In3AlGa2P6 (C2/m) was studied in PET-OMAD-S (machine-learned potential) (remark: doubtful: the cell and its end members may not have kept one structure), where its ΔH<sub>mix</sub> relative to InAlP<sub>2</sub> (R-3m) and InGaP<sub>2</sub> (R-3m) equals 0.383 meV per atom.